DFT results

Compound  Symmetry  Method  Remark  Frequency of the strongest infrared line [cm⁻¹]
Ba2ZnGe2O7  P-421m  r2SCAN+U  with a line 81% as strong at 690 cm⁻¹  307